Ba2BiIrO6 (P-1) | r2SCAN meta-GGA | volume of the unit cell (Z = 1): 152.8 Å³
trigonal SnSi5CGe5 (P3m1, No. 156) | MS0 | volume of the unit cell (Z = 1): 244.5 Å³
MgPb2 (Pnma) | HSE06 hybrid DFT | volume of the unit cell: 335.0 Å³ | number of atoms in the cell: 12
monoclinic HgZn3SSe3 (Cm, No. 8) | Stillinger-Weber (force field) | volume of the unit cell: 373.2 Å³ | number of formula units Z: 2
SmThGe2 (I41/amd) | r2SCAN meta-GGA | volume of the unit cell (32 atoms): 848.3 Å³
Ni2GaSnAl (P21/m) | SevenNet-l3i5 (machine-learned potential) | volume of the unit cell: 153.6 Å³ | number of atoms in the cell: 10
orthorhombic Sr3SiH2 (Cmcm, No. 63) | HSE06 hybrid DFT | volume of the unit cell (Z = 4): 607.5 Å³
YCu4In (F-43m) | r2SCAN meta-GGA | volume of the unit cell (Z = 4): 369.8 Å³
monoclinic Cu2In2Te3S (C2, No. 5) | r2SCAN+rVV10 | volume of the unit cell: 438.4 Å³ | number of formula units Z: 2
orthorhombic Zr3Al3Si4 (Cmmm, No. 65) | r2SCAN meta-GGA | volume of the unit cell: 336.0 Å³ | number of formula units Z: 2
orthorhombic B4PAs2Sb (Pmm2, No. 25) | SCAN+rVV10 | volume of the unit cell (Z = 1): 112.7 Å³
AgIn4AlSe8 (P-42m) | GGA-PBEsol | volume of the unit cell (Z = 1): 381.8 Å³
trigonal NaPd2H2 (P-3m1, No. 164) | GGA-PBEsol | volume of the unit cell: 54.45 Å³ | number of formula units Z: 1 | volume per atom: 10.89 Å³
orthorhombic Ga3Al3NSb5 (Pmm2, No. 25) | PET-OMAD-S (machine-learned potential) | volume of the unit cell (Z = 1): 301.7 Å³
Pb2TiSnO6 (Fm-3m) | GGA-PBE | volume of the unit cell (Z = 4): 530.4 Å³
tetragonal Au5NiBi (P4/mmm, No. 123) | GGA-PBEsol | volume of the unit cell: 132.0 Å³ | number of formula units Z: 1 | volume per atom: 18.85 Å³